Simulation summary

PdGeTe (Pca21) | DFT (r2SCAN) | unscreened Drude plasma energy: 1.64 eV | lowest unscreened intraband plasma energy over electric-field directions: 1.53 eV | lowest bulk plasmon energy: 17.66 eV | α<sub>s</sub> (opaque sample): 42 % | visible transmittance T<sub>vis</sub> at a film thickness of 10 nm: 15 % | energy width ΔE of the hyperbolic window: 0.00 eV
ZrTi3Fe4 (P4/mmm) | DFT (r2SCAN) | unscreened Drude plasma energy: 5.46 eV | lowest unscreened intraband plasma energy over electric-field directions: 5.40 eV | lowest bulk plasmon energy: 9.80 eV | α<sub>s</sub> (opaque sample): 43 % | visible transmittance T<sub>vis</sub> at a film thickness of 10 nm: 25 % | energy width ΔE of the hyperbolic window: 0.00 eV
Al<sub>4</sub>AuCa<sub>2</sub>Pt<sub>3</sub> (P-4m2) | DFT (r2SCAN) | unscreened Drude plasma energy: 4.97 eV | lowest unscreened intraband plasma energy over electric-field directions: 3.85 eV | lowest bulk plasmon energy: 11.91 eV | plasmonic figure of merit −ε′/ε″ at 633 nm: 1.1 | α<sub>s</sub> (opaque sample): 27 % | visible transmittance T<sub>vis</sub> at a film thickness of 10 nm: 34 %
CSbSc<sub>2</sub> (P6<sub>3</sub>/mmc) | DFT (r2SCAN) | unscreened Drude plasma energy: 4.54 eV | lowest unscreened intraband plasma energy over electric-field directions: 1.29 eV | lowest bulk plasmon energy: 14.77 eV | α<sub>s</sub> (opaque sample): 44 % | visible transmittance T<sub>vis</sub> at a film thickness of 10 nm: 32 % | energy width ΔE of the hyperbolic window: 0.00 eV
PtZn<sub>3</sub>Zr (P2<sub>1</sub>/m) | DFT (r2SCAN) | unscreened Drude plasma energy: 4.11 eV | lowest unscreened intraband plasma energy over electric-field directions: 3.55 eV | lowest bulk plasmon energy: 14.47 eV | plasmonic figure of merit −ε′/ε″ at 633 nm: 0.02 | α<sub>s</sub> (opaque sample): 43 % | visible transmittance T<sub>vis</sub> at a film thickness of 10 nm: 26 %
CoInLa<sub>3</sub> (R-3c) | DFT (r2SCAN) | unscreened Drude plasma energy: 3.71 eV | lowest bulk plasmon energy: 10.41 eV | α<sub>s</sub> (opaque sample): 42 % | visible transmittance T<sub>vis</sub> at a film thickness of 10 nm: 25 % | energy width ΔE of the hyperbolic window: 0.00 eV | average interband dielectric loss factor ε″ over the 800–2500 nm band: 36
ordered Hf<sub>0.5</sub>Ti<sub>0.5</sub>Pt (Amm2) | DFT (r2SCAN) | unscreened Drude plasma energy: 3.50 eV | lowest unscreened intraband plasma energy over electric-field directions: 2.71 eV | lowest bulk plasmon energy: 13.14 eV | plasmonic figure of merit −ε′/ε″ at 633 nm: 0.06 | α<sub>s</sub> (opaque sample): 43 % | visible transmittance T<sub>vis</sub> at a film thickness of 10 nm: 24 %
BaNi3Ge2 (P63/mmc) | DFT (r2SCAN) | unscreened Drude plasma energy: 4.54 eV | lowest unscreened intraband plasma energy over electric-field directions: 1.86 eV | lowest bulk plasmon energy: 12.29 eV | plasmonic figure of merit −ε′/ε″ at 633 nm: 0.12 | α<sub>s</sub> (opaque sample): 44 % | visible transmittance T<sub>vis</sub> at a film thickness of 10 nm: 41 %
CrMn<sub>2</sub>V<sub>3</sub> (P4/mmm) | DFT (r2SCAN) | unscreened Drude plasma energy: 4.46 eV | lowest unscreened intraband plasma energy over electric-field directions: 4.26 eV | lowest bulk plasmon energy: 10.13 eV | α<sub>s</sub> (opaque sample): 44 % | visible transmittance T<sub>vis</sub> at a film thickness of 10 nm: 21 % | energy width ΔE of the hyperbolic window: 0.00 eV
Rh3IrAl4 (Pmmm) | DFT (r2SCAN) | unscreened Drude plasma energy: 4.63 eV | lowest unscreened intraband plasma energy over electric-field directions: 4.49 eV | lowest bulk plasmon energy: 20.10 eV | α<sub>s</sub> (opaque sample): 48 % | visible transmittance T<sub>vis</sub> at a film thickness of 10 nm: 33 % | energy width ΔE of the hyperbolic window: 0.00 eV
AgAl<sub>3</sub>Au<sub>4</sub>Ca<sub>2</sub> (P-4m2) | DFT (r2SCAN) | unscreened Drude plasma energy: 5.46 eV | lowest unscreened intraband plasma energy over electric-field directions: 4.16 eV | lowest bulk plasmon energy: 8.45 eV | plasmonic figure of merit −ε′/ε″ at 633 nm: 1.4 | α<sub>s</sub> (opaque sample): 24 % | visible transmittance T<sub>vis</sub> at a film thickness of 10 nm: 34 %
Ba<sub>2</sub>In<sub>2</sub>Rh (C2/m) | DFT (r2SCAN) | unscreened Drude plasma energy: 2.73 eV | lowest unscreened intraband plasma energy over electric-field directions: 1.99 eV | lowest bulk plasmon energy: 9.88 eV | plasmonic figure of merit −ε′/ε″ at 633 nm: 0.26 | α<sub>s</sub> (opaque sample): 45 % | visible transmittance T<sub>vis</sub> at a film thickness of 10 nm: 36 %
In<sub>5</sub>Ir (I4/mcm) | DFT (r2SCAN) | unscreened Drude plasma energy: 3.43 eV | lowest unscreened intraband plasma energy over electric-field directions: 3.14 eV | lowest bulk plasmon energy: 12.65 eV | α<sub>s</sub> (opaque sample): 41 % | visible transmittance T<sub>vis</sub> at a film thickness of 10 nm: 12 % | energy width ΔE of the hyperbolic window: 0.00 eV
GaMg<sub>2</sub>Rh<sub>4</sub>Sn (P4/mmm) | DFT (r2SCAN) | unscreened Drude plasma energy: 4.57 eV | lowest unscreened intraband plasma energy over electric-field directions: 4.51 eV | lowest bulk plasmon energy: 17.95 eV | α<sub>s</sub> (opaque sample): 45 % | visible transmittance T<sub>vis</sub> at a film thickness of 10 nm: 25 % | energy width ΔE of the hyperbolic window: 0.00 eV
Ba<sub>2</sub>In<sub>6</sub>Ir (P-3m1) | DFT (r2SCAN) | unscreened Drude plasma energy: 3.24 eV | lowest unscreened intraband plasma energy over electric-field directions: 3.18 eV | lowest bulk plasmon energy: 10.64 eV | plasmonic figure of merit −ε′/ε″ at 633 nm: 0.42 | α<sub>s</sub> (opaque sample): 37 % | visible transmittance T<sub>vis</sub> at a film thickness of 10 nm: 28 %
RhPtZn4Si2 (P-6m2) | DFT (r2SCAN) | unscreened Drude plasma energy: 5.34 eV | lowest unscreened intraband plasma energy over electric-field directions: 1.97 eV | lowest bulk plasmon energy: 17.60 eV | α<sub>s</sub> (opaque sample): 48 % | visible transmittance T<sub>vis</sub> at a film thickness of 10 nm: 28 % | energy width ΔE of the hyperbolic window: 0.33 eV